Rb₃LaF₆ (rubidium lanthanum fluoride) (space group No. 14) was studied in PBE0, where its unit cell volume equals 456.2 Å³ and its number of formula units Z equals 2.